Calculated properties

| Formula | Symmetry | Case | Method | Remark | Result | observed |
|---|---|---|---|---|---|---|
| CsCoMo2O8 | C2/m | - | r2SCAN+U shifted to the HSE06 gap | - | refractive index at 589 nm at 14° to the c axis 1.98; 589 nm refractive index along an indicatrix axis inclined at 23° to a 2.00; refractive index at 589 nm in a direction 12° from the b axis 2.00 | - |
| BaF4GeO | Pbcm, no. 57 | - | r²SCAN | - | Ba-projected mean phonon frequency 99 cm⁻¹; Ge-projected mean phonon frequency 305 cm⁻¹; O-projected mean phonon frequency 500 cm⁻¹; F-projected mean phonon frequency 311 cm⁻¹ | - |
| MnAlSi | P4/nmm | In substituting for Al, 1 in 8 | r²SCAN | - | substitution energy E_sub 1.05 eV | - |
| In2Ni2Sc | P-3m1, no. 164 | (10-10)-oriented surface, spin polarization neglected | r²SCAN | - | specific surface energy 1.34 J/m^2 | - |
| Ba2IrO6Pt | C2/m, no. 12 | - | r²SCAN | - | E above hull 53 meV/atom; atomization energy per atom 5.12 eV atom⁻¹; calculated density 8.49 g/cm³ | - |
| AsLa4PtS2 | P2/m, no. 10 | - | r2SCAN+rVV10 | - | bare plasma frequency ω_pl 2.19 eV; √⟨v_F²⟩ 2.80 ×10⁵ m/s; electrical resistivity times electron MFP 30.5 ×10⁻¹⁶ Ω m²; minimum plasma energy ħω_p 1.70 eV; largest principal value of ω_p 2.52 eV; product of bulk resistivity and mean free path (ρ_0λ) along the optimal axis 23.8 ×10⁻¹⁶ Ω m² | - |
| hexagonal Re2U | - | ε_[0001] = +2%, uniaxial | r²SCAN | doubtful | strain energy 3.534 meV/atom | - |
| I2In | Pnna, no. 52 | - | r2SCAN+rVV10 | - | E above hull 5 meV/atom; atomization energy per atom 2.43 eV atom⁻¹; calculated density 4.83 g/cm³; formation enthalpy with spin-orbit coupling -0.570 eV atom⁻¹ | density 4.71 g/cm³ (298 K) |
| GaO | P41212, no. 92 | substitutional Cl on the O site, under the most favorable growth conditions for the defect | r2SCAN with HSE06 band edges | - | defect formation energy of the +1 charge state for E_F at the valence band edge -1.17 eV; defect formation energy of the 0 charge state for E_F at the valence band edge 2.29 eV; defect formation energy of the -1 charge state for E_F at the valence band edge 4.98 eV | - |
| C2HfTa2 | Immm, no. 71 | - | HSE | without LO-TO splitting | maximum zone-center phonon frequency (no LO-TO splitting) 667 cm⁻¹ | - |
| ZnGa2SnO6 | R3 | +3% uniaxial strain along [11-20], other dimensions held | PET-MAD-S 1.6 (machine-learned potential) | - | strain energy 9.650 meV/atom; applied uniaxial stress (σ > 0 for tension) 9.597 GPa | - |
| BaCu2Se2 | Fddd, no. 70 | - | r²SCAN | - | E above hull 62 meV/atom; atomization energy per atom 3.97 eV atom⁻¹; calculated density 6.17 g/cm³ | - |
| Ba2S2Se2U | I4/mmm, no. 139 | - | r2SCAN+rVV10 | - | ΔH_f -2.11 eV atom⁻¹ | - |
| La8Ti | I4/mmm, no. 139 | - | r²SCAN | - | rigidity modulus 14.6 GPa; E 36.8 GPa; Poisson's ratio ν 0.26; calculated density 6.16 g/cm³; bulk modulus B 25.7 GPa; elastic anisotropy index Aᵁ 0.85 | - |
| Cs2PSe5 | P-1 | - | HSE | - | calculated lowest direct bandgap 2.45 eV; calculated E_g^SOC 2.32 eV | - |
| At2Ce2Pb | P-3m1, no. 164 | - | r2SCAN+rVV10 | - | average electron effective mass 0.48 m_0 | - |
| GaS | P-6m2, no. 187 | - | r2SCAN+rVV10 shifted to the HSE06 gap | - | calculated excess of the optical onset over the energy gap 0.52 eV; direct absorption onset at α = 10 μm⁻¹ 3.99 eV; α_direct at λ = 589 nm 0.00 per μm; photovoltaic efficiency limit of a 0.5 μm film from direct optical transitions 4.6 % | - |
| LaPdSb3 | Pbcm, no. 57 | - | r2SCAN+rVV10 | - | DOS at the Fermi level 0.24 per eV per atom | - |
| amorphous Zr77Ge5Te18 oxide | - | - | r2SCAN+rVV10 | a learned potential made the glass | average Born effective charge of Ge 3.88 e; average Born effective charge of O -2.46 e; average Born effective charge of Te 4.29 e; average Born effective charge of Zr 5.17 e | - |
| Bi3Li4SbSr4 | I4mm, no. 107 | ε_[100] = +1.5%, uniaxial | evGW0@r2SCAN | - | calculated bandgap energy 1.40 eV | - |
| C6FeFr2N6Zn | Fm-3m, no. 225 | - | r2SCAN shifted to the HSE06 gap | - | n_∞ 1.78; high-frequency dielectric constant 3.18; index of refraction n for 589 nm light 1.81; Abbe number V_d 41; direct absorption onset at α = 1 μm⁻¹ 6.04 eV; calculated excess of the optical onset over the energy gap 0.32 eV | - |
| LiO2Sm | P21/c, no. 14 | evaluated at temperature T = 300 K | r²SCAN | - | lattice contribution to the thermal conductivity along a within one grain of size 100 nm 2.2 W/m-K; κ_L along b in a single 100 nm grain 1.9 W/m-K; lattice contribution to the thermal conductivity along c within one grain of size 100 nm 2.0 W/m-K | - |
| Fe2Ni5Pd5 | Pmm2, no. 25 | 67% unlike-species pairs, Pmm2 ordering | EAM (force field) | - | Debye temperature derived from elastic moduli 317.3 K | - |
| CuSbSe | Pnma, no. 62 | - | r²SCAN | - | lowest q = 0 optical phonon frequency ν_opt (minus sign if imaginary) 30.35 cm⁻¹; average κ_L at room temperature 5.702 W/m-K; κ_l,avg (300 K, no isotope scattering) 5.738 W/m-K | - |